Q: What does HSE give for orthorhombic BaTaNbSe<sub>4</sub> in Pbcm, #57?
A: The calculated least direct gap is 1.09 eV, the density is 6.93 g/cm³ and the energy above competing phases is 28 meV/atom.

Q: What does HSE give for RbBiTe2 in R-3m?
A: The calculated least direct gap is 1.85 eV and the calculated band gap with spin-orbit coupling is 0.81 eV.